{"formula": "TlAgSe", "sg": "P4/nmm", "xc": "HSE06", "unit cell volume (6 atoms) [Å³]": 160.8}
{"formula": "zhangpeishanite (BaFCl)", "xc": "PBE", "conventional cell volume (Z = 2) [Å³]": 143.4}
{"formula": "RhCoPd₂", "sg": "#12", "xc": "PBEsol", "unit cell volume (Z = 2) [Å³]": 108.0}
{"formula": "SrFeScO₄", "sg": "#31", "xc": "r2SCAN+U+rVV10", "cell volume V [Å³]": 215.9, "number of formula units Z": 2}
{"formula": "MgHgS₂", "sg": "#26", "xc": "r2SCAN+D3(BJ)-ATM", "conventional cell volume [Å³]": 191.8, "number of formula units Z": 2}
{"formula": "Sc₂Ti₂O₇", "sg": "#227", "xc": "rigid-ion Morse (force field)", "cell volume [Å³]": 975.9, "number of atoms in the cell": 88, "volume per atom [Å³]": 11.09}
{"formula": "LiAgSc₂Se₄", "sg": "#82", "xc": "BEEF-vdW", "unit-cell volume [Å³]": 446.7, "number of atoms in the cell": 16, "volume per atom [Å³]": 27.92}
{"formula": "tetragonal Fe₂B", "xc": "r2SCAN", "unit cell volume [Å³]": 109.8, "number of formula units Z": 4, "volume per atom [Å³]": 9.147}
{"formula": "CaCl₂", "sg": "#136", "xc": "PBEsol", "cell volume V [Å³]": 166.8, "number of atoms in the cell": 6}
{"formula": "V₄Fe₅Al", "sg": "#123", "xc": "MACE-MPA-0 (machine-learned potential)", "unit cell volume [Å³]": 118.1, "number of atoms in the cell": 10}
{"formula": "ScAlO3", "sg": "P63/mmc", "xc": "r2SCAN", "volume of the conventional unit cell (10 atoms) [Å³]": 103.5, "volume per atom [Å³]": 10.35}
{"formula": "HfZrTa₂N₄", "sg": "#25", "xc": "r2SCAN", "cell volume V [Å³]": 89.24, "number of formula units Z": 1}
{"formula": "Be₂SnGeAs₄", "sg": "#82", "xc": "r2SCAN", "conventional cell volume [Å³]": 336.2, "number of atoms in the cell": 16}
{"formula": "Cu3Au-type Mn₃Ge", "xc": "HSE12s", "remark": "doubtful", "unit cell volume [Å³]": 71.87, "number of atoms in the cell": 4}
{"formula": "RuNb3", "sg": "P21/m", "xc": "PBEsol", "remark": "doubtful: it relaxed to a cell whose proportions differ from the given one's by over 8%", "unit cell volume [Å³]": 131.2, "number of atoms in the cell": 8, "volume per atom [Å³]": 16.40}
{"formula": "AlB₂", "sg": "#191", "xc": "PBEsol", "unit cell volume [Å³]": 25.40, "number of formula units Z": 1}
{"formula": "MoNb₃CrN₅", "sg": "#44", "xc": "r2SCAN", "unit cell volume (20 atoms) [Å³]": 205.8, "volume per atom [Å³]": 10.29}
{"formula": "Zr6OsAs2", "sg": "P-62m", "xc": "r2SCAN", "unit cell volume (Z = 1) [Å³]": 180.2, "volume per atom [Å³]": 20.02}
{"formula": "AuCu3-type ScIn3", "sg": "Pm-3m", "xc": "PBEsol", "unit cell volume (Z = 1) [Å³]": 88.15}
{"formula": "V3Ag2", "sg": "Fmmm", "xc": "PET-OMat-S (machine-learned potential)", "volume of the conventional unit cell (20 atoms) [Å³]": 305.9, "volume per atom [Å³]": 15.29}
{"formula": "WMoO₅", "sg": "#38", "xc": "vdW-DF-C09", "unit-cell volume [Å³]": 184.6, "number of atoms in the cell": 14}
{"formula": "CuAuAl2Te4", "sg": "I-42m", "xc": "r2SCAN", "volume of the conventional unit cell (16 atoms) [Å³]": 458.4}
{"formula": "Fe3Co", "sg": "Cmmm", "xc": "PBE", "conventional cell volume (Z = 2) [Å³]": 92.91}
{"formula": "Ti3Co2Ga", "sg": "P4/mmm", "xc": "MS-B86bl", "volume of the unit cell [Å³]": 83.23, "number of formula units Z": 1}